Simulation summary

Compound, Symmetry, System, Method, ΔE_ads of undissociated NH3 at the r²SCAN level [eV]
tetragonal LiY3Te4, "I4/mmm, No. 139", (100) slab, r²SCAN, -1.02